Calculated properties

| crystal | space group | case | method | remark | result |
|---|---|---|---|---|---|
| RbBiMnTe3 | No. 11 | - | r²SCAN+rVV10 | - | E_above_hull 10 meV/atom; cohesive energy 3.08 eV/atom; theoretical density 5.47 g/cm3; energy of formation including the spin-orbit interaction -0.640 eV/atom |
| zinc-blende AlAs | F-43m | As 3d core level, reference: arsenic, in space group 166 | DFT-r2SCAN | - | BE relative to the VBM 39.87 eV; core-level shift -1.83 eV; initial-state core-level shift -2.41 eV; final-state contribution to the core-level shift 0.58 eV |
| MgTiCdGa | No. 47 | biaxially strained by -0.5% in the (010) plane | vdW-DF2 | - | average DOS within approximately ±0.2 eV of the Fermi level 0.576 states/eV per atom; Fermi velocity averaged over the Fermi surface 3.740 10⁵ m/s; strain energy per atom 0.478 meV/atom; half-trace of the in-plane stress tensor (compression negative) -0.601 GPa |
| RbYIn2I6 | R3 | - | SevenNet-l3i5 (machine-learned potential) | doubtful: it relaxed to a cell whose proportions differ from the given one's by over 8% | Voigt–Reuss–Hill shear modulus 1.89 GPa; Hill Young's modulus EH 5.04 GPa; elastic stiffness constant C11 7.03 GPa; elastic stiffness constant C12 3.85 GPa; elastic stiffness constant C13 4.15 GPa; elastic stiffness constant C33 6.14 GPa |
| SrThBr6 | Pmma | - | r²SCAN+rVV10 | - | elastic stiffness constant C11 69.7 GPa; elastic stiffness constant C12 26.2 GPa; elastic stiffness constant C13 12.2 GPa; elastic stiffness constant C22 58.1 GPa; elastic stiffness constant C23 23.2 GPa; elastic stiffness constant C33 31.3 GPa |
| RbSm2Ag3Se5 | No. 63 | - | r²SCAN+rVV10 shifted to the HSE06 gap | - | refractive index in the long-wavelength limit 2.66; electronic dielectric constant 7.06; real part of the complex refractive index at 589 nm 2.99; zero-frequency electronic birefringence Δn(0) 0.125; 589 nm birefringence 0.173; photon energy hν at the 1 per micron onset of direct absorption 2.22 eV |
| Pb3O4(100)/MgMoO4(010) stack | - | - | r²SCAN+rVV10 with HSE06 band edges | - | band offset VBM(Pb3O4) − VBM(MgMoO4) 1.36 eV; band offset CBM(Pb3O4) − CBM(MgMoO4) -2.02 eV |
| Sc4Bi3Se | No. 65 | - | DFT-r2SCAN | - | mean atomic volume 25.4 Å³ per atom |
| CrTi3S8 | No. 166 | - | r²SCAN+rVV10 | - | total magnetic moment per atom 0.00 Bohr magnetons per atom |
| Y2RuGe | P21/m | - | DFT-r2SCAN | - | density of states at the Fermi energy 0.46 per eV per atom |
| MgFe4(PO4)4 | No. 2 | - | r²SCAN+U | - | bulk/shear modulus ratio 2.13; speed of sound (longitudinal) 4.89 km s⁻¹; shear wave velocity 2.63 km s⁻¹; average elastic wave velocity vm 2.94 km s⁻¹; T_Debye 367 K; minimal lattice thermal conductivity (k_min) 0.99 W/m·K |
| BaCa2As2O8 | No. 148 | neutral Ca vacancy, 26 atoms per supercell, pure elements as reference | optB88-vdW | doubtful: it includes the strain energy of another functional's geometry | energy of formation 10.75 eV |
| La4Ga3 | R-3m | - | DFT-r2SCAN | - | La 5d orbital occupancy per atom 2.2; occupied La 5d band center relative to the Fermi level -1.54 eV; La 4f orbital occupancy per atom 0.1; occupied La 4f band center relative to the Fermi level -0.92 eV; Ga 4s orbital occupancy per atom 1.2; occupied Ga 4s band center relative to the Fermi level -5.84 eV |
| SrMgIr2Si | P4/nmm | - | DFT-r2SCAN | - | bulk modulus K 120 GPa |
| YCuSnS3 | No. 40 | - | DFT-HSE06 | - | theoretical band gap 2.01 eV |
| Ni9S10 | No. 2 | - | DFT-r2SCAN | - | E_form -0.45 eV/atom |